tetragonal Hf-Mo-Ir compound Hf$_4$MoIr$_3$ [I4/mmm, no. 139] was studied in DFT-r2SCAN, where its bulk modulus equals 212 GPa.

orthorhombic Ba4 O1 P2 [Cmce, no. 64] was studied in r2SCAN with spin–orbit coupling (remark: The undoped crystal's own electrons and holes change the coefficient by 10 μV/K or more up to 10¹⁸ per cm³ at 900 K, and the second set's often at heavier doping and lower temperature too. Those values hang on the gap, and on giving electrons and holes the same relaxation time. r2SCAN usually makes a gap too narrow. HSE06 gives these bands a gap of 1.58 eV), where its undoped Seebeck coefficient with scattering by density of states (900 K) equals -687 μV/K.